Simulation summary

CoCsF6Pd (space group Imma)
functional: r2SCAN+U
calculated lowest direct bandgap: 0.94 eV

strontium amide (space group P21/c)
functional: HSE
calculated lowest direct bandgap: 3.92 eV
calculated band gap including spin-orbit coupling: 3.77 eV